{"formula": "CdCu2GeTe4", "sg": "I-42m, #121", "xc": "r2SCAN+rVV10", "isochoric heat capacity (50 K) [J/(mol K)]": 88.0, "isochoric heat capacity (100 K) [J/(mol K)]": 150.4, "isochoric heat capacity (200 K) [J/(mol K)]": 184.8, "isochoric heat capacity (298 K) [J/(mol K)]": 192.8, "isochoric heat capacity (600 K) [J/(mol K)]": 197.6, "isochoric heat capacity (1000 K) [J/(mol K)]": 199.2}
{"formula": "CuNiTe", "sg": "F-43m, #216", "case": "under 10 GPa pressure", "xc": "PBEsol+DMFT", "electronic heat capacity coefficient γ [mJ/(mol K²)]": 3.693}